BaNi2(AsO4)2 (0001) surface in R-3, top layer half a layer of Ba, then O by r2SCAN+U => direction-averaged surface stress (tensile positive) -0.3 N/m
Fe3Co (001) surface in Cmcm, top layer Fe3Co, then Fe3Co by r2SCAN => direction-averaged surface stress (tensile positive) 2.2 N/m
CaPd2Ge2 (101) surface in I4/mmm, top layer half a layer of Ca, then Pd by r2SCAN => direction-averaged surface stress (tensile positive) 0.5 N/m
SmAu2In (100) surface in Fm-3m, top layer half a layer of Au, then SmIn by r2SCAN => direction-averaged surface stress (tensile positive) 0.5 N/m
Yb2O2(CN2) in P-3m1, (01-11) surface, ending in O over N by r2SCAN => direction-averaged surface stress (tensile positive) 1.6 N/m
LiGaCl4 (100) surface in P2_1/c, top layer Cl, then Li by r2SCAN => direction-averaged surface stress (tensile positive) 0.0 N/m
L10 CuAu (100) surface, top layer half a layer of Cu, then Au by r2SCAN => direction-averaged surface stress (tensile positive) 3.0 N/m
BaIr2In9 (10-10) surface in P6/mmm, top layer half a layer of BaIn, then 2 In by r2SCAN => direction-averaged surface stress (tensile positive) 0.5 N/m
Y6S5 (10-1) surface in C2/m, top layer Y6S5, then Y6S5 by r2SCAN => direction-averaged surface stress (tensile positive) 1.5 N/m
NiCuSb2 (0001) surface in P-3m1, top layer half a layer of Cu, then Sb by r2SCAN => direction-averaged surface stress (tensile positive) 1.7 N/m
Sc2CrC3 (010) surface in Pbam, top layer C, then Sc by r2SCAN => direction-averaged surface stress (tensile positive) 0.3 N/m
Mg4Ag2In5 (100) surface in P2/m, top layer half a layer of In, then In and Mg by r2SCAN => direction-averaged surface stress (tensile positive) 1.3 N/m
Fe2As in P4/nmm, (001) surface, ending in FeAs over 2 Fe by r2SCAN => direction-averaged surface stress (tensile positive) 1.6 N/m
BaSbSe2F (012) surface in P-1, top layer SbSe (out of SbSe2), then Se (out of SbSe2) and Ba by r2SCAN+rVV10 => direction-averaged surface stress (tensile positive) 0.1 N/m
IrSb2 (100) surface in P2_1/c, top layer Sb, then Ir by r2SCAN => direction-averaged surface stress (tensile positive) 0.3 N/m
Y5Ga3 in P4/ncc, (100) surface, ending in Y over Y and Ga by r2SCAN => direction-averaged surface stress (tensile positive) 0.7 N/m
Rh2MnGa (111) surface in Fm-3m, top layer half a layer of Mn, then Rh by r2SCAN => direction-averaged surface stress (tensile positive) 2.2 N/m
SrMg4Au in Pmma, (001) surface, ending in Sr over 2 Mg by r2SCAN => direction-averaged surface stress (tensile positive) 0.4 N/m
Cr2VTe4 (100) surface in C2/m, top layer half a layer of V, then Te by r2SCAN => direction-averaged surface stress (tensile positive) 0.2 N/m
PtGa in P213, (210) surface, ending in PtGa over PtGa and PtGa by r2SCAN => direction-averaged surface stress (tensile positive) 3.2 N/m
Ba8IrPtAu2 in P2/m, (010) surface, ending in half a plane of Ba2Pt over Ba2Au by r2SCAN => direction-averaged surface stress (tensile positive) 0.2 N/m
B33 ZrPd (021) surface, top layer Pd, then Zr by r2SCAN => direction-averaged surface stress (tensile positive) 2.1 N/m
Zr5Al3C (10-11) surface in P6_3/mcm, top layer half a layer of ZrAl, then ZrAl and Zr by r2SCAN => direction-averaged surface stress (tensile positive) 1.0 N/m
Sr2Mn3Sb2O2 (118) surface in I4/mmm, top layer half a layer of Mn, then SrSb by r2SCAN => direction-averaged surface stress (tensile positive) 0.4 N/m